First-principles data

| Crystal | Symmetry | System | Method | Resistivity from phonons at 300 K (in the basal plane) [μΩ cm] | Resistivity from phonons at 300 K (along c) [μΩ cm] | Electron-phonon coupling constant λ | Electrons' mean free path at 300 K [nm] |
|---|---|---|---|---|---|---|---|
| ZnPd5Al4 | P4/mmm | keeping the MgPd5Al4 lattice | DFT (PBEsol) | 10.54 | 10.98 | 0.479 | 10.78 |